First-principles data

Formula; Space group; Method; Result
C15 HfV2; No. 227; vdW-DF3-opt2; "unit cell volume 380.4 Å³; number of atoms in the cell 24"
YPb3; No. 221; DFT-LDA; "unit cell volume 105.7 Å³; number of formula units Z 1; volume per atom 26.43 Å³"
B19 WIr; No. 51; r²SCAN; unit cell volume (Z = 2) 59.49 Å³
FeCoPdRh; No. 47; PET-OMat-S (machine-learned potential); "unit cell volume 53.15 Å³; number of atoms in the cell 4"
Sr3MgV12O32; No. 12; r²SCAN+U; unit cell volume (96 atoms) 1298 Å³
Mo3Rh4Ni; No. 35; PET-OMat-S (machine-learned potential); "unit cell volume 229.2 Å³; number of atoms in the cell 16"
rutile vanadium(IV) oxide; No. 136; GGA-PBEsol; "unit cell volume 57.76 Å³; number of atoms in the cell 6; volume per atom 9.627 Å³"
Li2RuSi; No. 129; GGA-PBEsol; "unit cell volume (8 atoms) 102.9 Å³; volume per atom 12.86 Å³"
BaOs2O6; Fm-3m; r²SCAN; "unit cell volume 471.2 Å³; number of formula units Z 4"
Cu2ZrBr6; No. 147; r²SCAN+rVV10; unit cell volume (9 atoms) 240.8 Å³
nickel disilicide; No. 225; SG4; unit cell volume (12 atoms) 156.3 Å³
Cd2Hg3STe4; No. 8; PET-OMat-S (machine-learned potential); "unit cell volume 691.1 Å³; number of formula units Z 2"
TiPtGa; No. 194; r²SCAN; "unit cell volume 91.62 Å³; number of atoms in the cell 6"
In2AlP2As; Cm; r²SCAN; "unit cell volume 295.3 Å³; number of formula units Z 2"
rutile-type chromium(IV) oxide; -; GGA-PBEsol; "unit cell volume 55.74 Å³; number of atoms in the cell 6; volume per atom 9.290 Å³"
ThRhGe; No. 187; r²SCAN; unit cell volume (3 atoms) 63.12 Å³